HgMnTe2 (P3m1, no. 156) by PET-OMat-S (machine-learned potential) (remark: not the ground state; without LO-TO splitting) -> highest phonon wavenumber at q = 0 (without LO–TO splitting) 170 cm-1
ordered Mg0.125Cd0.875S0.5Se0.5 (P3m1, no. 156) by PET-OMat-S (machine-learned potential) (remark: without LO-TO splitting) -> highest phonon wavenumber at q = 0 (without LO–TO splitting) 303 cm-1
Sc4Ru7Ge6 (Im-3m) by r2SCAN meta-GGA (remark: without LO-TO splitting) -> highest phonon wavenumber at q = 0 (without LO–TO splitting) 279 cm-1
CuNiO2 (C2/m, no. 12) by DFT (PBEsol) (remark: without LO-TO splitting) -> highest phonon wavenumber at q = 0 (without LO–TO splitting) 440 cm-1
SrAg6F8 (R-3) by DFT (PBEsol) (remark: without LO-TO splitting) -> highest phonon wavenumber at q = 0 (without LO–TO splitting) 355 cm-1
Ag3CrFO4 (P-43m, no. 215) by r2SCAN meta-GGA (remark: without LO-TO splitting) -> highest phonon wavenumber at q = 0 (without LO–TO splitting) 865 cm-1
AuMgO6Se2 (C2/m, no. 12) by r2SCAN meta-GGA (remark: without LO-TO splitting) -> highest phonon wavenumber at q = 0 (without LO–TO splitting) 925 cm-1
ordered HgS0.5Se0.5 (R3m, no. 160) by r2SCAN meta-GGA (remark: without LO-TO splitting) -> highest phonon wavenumber at q = 0 (without LO–TO splitting) 241 cm-1
ScInAl2O6 (Cm) by SevenNet-0 (machine-learned potential) (remark: without LO-TO splitting) -> highest phonon wavenumber at q = 0 (without LO–TO splitting) 752 cm-1
ordered Ta0.6Nb0.4 (R-3m, no. 166), lattice parameters set to Ta3Mo2 values by DFT (PBEsol) (remark: without LO-TO splitting) -> highest phonon wavenumber at q = 0 (without LO–TO splitting) 208 cm-1
PSiTa (P4/nmm, no. 129) by SG4 (remark: without LO-TO splitting) -> highest phonon wavenumber at q = 0 (without LO–TO splitting) 480 cm-1
H6Rb2Sn (Fm-3m, no. 225) by DFT (PBEsol) (remark: without LO-TO splitting) -> highest phonon wavenumber at q = 0 (without LO–TO splitting) 1520 cm-1